First-principles data

formula; symmetry; theory; remark; result
LaCuSb; P6_3/mmc; MACE-MPA-0 (machine-learned potential); -; volume of the conventional unit cell (6 atoms) 149.4 Å³
NiPbS2; P-3m1; MACE-MPA-0 (machine-learned potential); doubtful: it relaxed to a cell whose proportions differ from the given one's by over 8%; "volume of the conventional unit cell (Z = 1) 76.85 Å³; volume per atom 19.21 Å³"
Nb4Ga3; P6/mmm; HSE06; -; "volume of the conventional unit cell 114.0 Å³; number of atoms in the cell 7"
Na2HgO2; I4/mmm; PBEsol+D3; -; "volume of the conventional unit cell (10 atoms) 146.7 Å³; volume per atom 14.67 Å³"
WPb2; P6_222; PBE; -; "volume of the conventional unit cell 205.2 Å³; number of formula units Z 3"
rhombohedral elemental antimony; R-3m; PET-OMAD-S (machine-learned potential); -; "volume of the conventional unit cell (hexagonal axes, 6 atoms) 178.6 Å³; volume per atom 29.77 Å³"
B2 ruthenium monoaluminide; -; PET-OMat-S (machine-learned potential); -; volume of the conventional unit cell (2 atoms) 27.14 Å³
RuOsTe2Se2; C2; PET-MAD-S 1.6 (machine-learned potential); -; "volume of the conventional unit cell 507.0 Å³; number of formula units Z 4"
WMn2Ni9; P4/mmm; r2SCAN; -; volume of the conventional unit cell (Z = 1) 136.3 Å³
Cd2Sn2S3Se; R3m; HSE06; -; volume of the conventional unit cell (hexagonal axes, 24 atoms) 553.5 Å³
Ti6C2O; P42/mnm; PBEsol; -; "volume of the conventional unit cell (Z = 2) 225.0 Å³; volume per atom 12.50 Å³"
Ga2PSb; R3m; r2SCAN; -; "volume of the conventional unit cell (hexagonal axes) 293.3 Å³; number of atoms in the cell 12"
SiSn; I-4m2; LDA; -; "volume of the conventional unit cell 83.41 Å³; number of formula units Z 2; volume per atom 20.85 Å³"
ditantalum pentoxide (Ta2O5); Cm; r2SCAN; -; "volume of the conventional unit cell 539.9 Å³; number of atoms in the cell 42; volume per atom 12.85 Å³"
Hf2V3Co; P6_3/mmc; r2SCAN; -; "volume of the conventional unit cell 185.4 Å³; number of formula units Z 2; volume per atom 15.45 Å³"
In4AlSb5; Imm2; PBEsol; -; "volume of the conventional unit cell 669.0 Å³; number of formula units Z 2"